Simulation summary

Task: estimate the optB88-vdW result for Nb$_{2}$MoZn (P4/mmm, No. 123) (-0.75% uniaxial strain along [110]).
Answer: density of states within about 0.2 eV of the Fermi energy 0.559 states/eV per atom, E$_{strain}$ 0.420 meV/atom and applied uniaxial stress (σ > 0 for tension) -1.453 GPa

Q: What does rVV10 give for MnVSe$_{3}$ (P2$_{1}$/m, No. 11) (+2.25% biaxial strain in the (001) plane, other dimensions held)?
A: The density of states within about 0.2 eV of the Fermi energy is 0.559 states/eV per atom, the largest local spin magnetic moment μ$_{spin}$ is 3.129 μB, the E$_{strain}$ is 5.224 meV/atom and the average in-plane stress (σ$_{xx}$ + σ$_{yy}$)/2 (tensile > 0) is 1.789 GPa.

Task: estimate the DFT (PBEsol) result for Ni$_{3}$B$_{2}$ (Immm, No. 71).
Answer: density of states within about 0.2 eV of the Fermi energy 0.411 states/eV per atom

Task: estimate the vdW-DF-cx result for HfMoTa2Si4 (Pmmm).
Answer: density of states within about 0.2 eV of the Fermi energy 0.483 states/eV per atom

Q: What does TPSS give for Cs$_{3}$O$_{4}$F (I4/mmm, No. 139)?
A: The density of states within about 0.2 eV of the Fermi energy is 1.605 states/eV per atom.

Q: What does HSE06 hybrid DFT give for a film with its surfaces parallel to the (110) planes of TiCoNiCu (about 8 Å thick, with Al for the outermost Cu)?
A: The density of states within about 0.2 eV of the Fermi energy is 0.244 states/eV per atom.

Task: estimate the LAK result for MnFeInGa (Pmmm, No. 47) (-1% biaxial strain in the (010) plane).
Answer: density of states within about 0.2 eV of the Fermi energy 0.353 states/eV per atom, average Fermi velocity 6.620 10⁵ m/s, spin polarization near E$_{F}$ -17.27 % and largest local spin magnetic moment μ$_{spin}$ 3.655 μB

Q: What does DFT (PBEsol) give for NiCu$_{3}$Mg$_{2}$ (P$\bar{3}$m1, No. 164) (on the lattice of NiCu3Al2)?
A: The density of states within about 0.2 eV of the Fermi energy is 0.489 states/eV per atom.

Q: What does optB86b-vdW give for ZrNb$_{4}$ (C2/m, No. 12)?
A: The density of states within about 0.2 eV of the Fermi energy is 1.596 states/eV per atom.

Task: estimate the PBEsol+SOC result for MoCo$_{2}$ (Fd$\bar{3}$m, No. 227).
Answer: density of states within about 0.2 eV of the Fermi energy 1.642 states/eV per atom, largest local spin magnetic moment μ$_{spin}$ 0.831 μB and magnitude of the largest atomic orbital magnetic moment 0.053 μB

Task: estimate the r2SCAN meta-GGA result for Si$_{4}$C(11$\bar{2}$0) surface (R$\bar{3}$m, No. 166) (3.5 Å film) (remark: doubtful).
Answer: density of states within about 0.2 eV of the Fermi energy 0.224 states/eV per atom

Q: What does DFT (PBEsol) give for BaSb$_{2}$O$_{6}$ (P4/mmm, No. 123)?
A: The density of states within about 0.2 eV of the Fermi energy is 0.241 states/eV per atom.

Task: estimate the r2SCAN meta-GGA result for trigonal BaSi$_{2}$ (P$\bar{3}$m1, No. 164).
Answer: density of states within about 0.2 eV of the Fermi energy 0.285 states/eV per atom and average Fermi velocity 5.728 10⁵ m/s

Q: What does r2SCAN meta-GGA give for HfPtPdCu (I$\bar{4}$m2, No. 119)?
A: The density of states within about 0.2 eV of the Fermi energy is 0.349 states/eV per atom and the average Fermi velocity is 5.782 10⁵ m/s.

Q: What does HSE06 hybrid DFT give for TiNbSi$_{2}$As$_{2}$ (P4mm, No. 99)?
A: The density of states within about 0.2 eV of the Fermi energy is 0.237 states/eV per atom.

Q: What does r2SCAN meta-GGA give for VInO$_{3}$ (P6$_{3}$/mmc, No. 194) (on the lattice of VGaO3)?
A: The density of states within about 0.2 eV of the Fermi energy is 0.746 states/eV per atom, the spin polarization near E$_{F}$ is 100 % and the largest local spin magnetic moment μ$_{spin}$ is 1.943 μB.